First-principles data

- EuAl₃CmO₇ (Cmm2, No. 35): r2SCAN number of electrons in occupied 5d states per Eu atom 0.8, occupied Eu 5d band center relative to the Fermi level -6.56 eV, number of electrons in occupied 4f states per Eu atom 6.9, number of electrons in occupied 3p states per Al atom 0.7, occupied Al 3p band center relative to the Fermi level -7.63 eV
- Ru₂CoLa₈ (C2/m, No. 12): r2SCAN number of electrons in occupied 4d states per Ru atom 7.4, occupied Ru 4d band center relative to the Fermi level -2.21 eV
- Ba2LuUO6 (Fm-3m): r²SCAN+U number of electrons in occupied 5p states per Ba atom 5.9, occupied Ba 5p band center relative to the valence band maximum -12.55 eV, number of electrons in occupied 5d states per Lu atom 1.2, occupied Lu 5d band center relative to the valence band maximum -3.61 eV, number of electrons in occupied 4f states per Lu atom 14, occupied Lu 4f band center relative to the valence band maximum -2.52 eV
- Sc4BiAsTe2 (P2/m): r2SCAN number of electrons in occupied 5p states per Te atom 4.7, occupied Te 5p band center relative to the Fermi level -4.13 eV
- Sn₂AgCa (Cmcm, No. 63): r2SCAN number of electrons in occupied 4d states per Ag atom 9.8, occupied Ag 4d band center relative to the Fermi level -5.40 eV, number of electrons in occupied 5s states per Sn atom 1.6, occupied Sn 5s band center relative to the Fermi level -7.40 eV, number of electrons in occupied 5p states per Sn atom 3.1, occupied Sn 5p band center relative to the Fermi level -2.88 eV
- GaV₄GeN₂ (P6̄m2, No. 187): r2SCAN number of electrons in occupied 4s states per Ge atom 1.5, occupied Ge 4s band center relative to the Fermi level -9.20 eV, number of electrons in occupied 4p states per Ge atom 2.9, occupied Ge 4p band center relative to the Fermi level -3.94 eV, number of electrons in occupied 2p states per N atom 4.1, occupied N 2p band center relative to the Fermi level -6.40 eV
- Ir₅Sc₂Si₃ (Cmc2₁, No. 36): r2SCAN number of electrons in occupied 3d states per Sc atom 1.9, occupied Sc 3d band center relative to the Fermi level -2.71 eV, number of electrons in occupied 5d states per Ir atom 8.1, occupied Ir 5d band center relative to the Fermi level -3.49 eV, number of electrons in occupied 3p states per Si atom 2.9, occupied Si 3p band center relative to the Fermi level -4.76 eV
- NiRe₂O₈·4H₂O (P1̄, No. 2): r²SCAN+U+rVV10 number of electrons in occupied 3d states per Ni atom 8.2, occupied Ni 3d band center relative to the valence band maximum -1.80 eV, number of electrons in occupied 5d states per Re atom 3.9, occupied Re 5d band center relative to the valence band maximum -4.84 eV, number of electrons in occupied 2p states per O atom 4.8, occupied O 2p band center relative to the valence band maximum -3.00 eV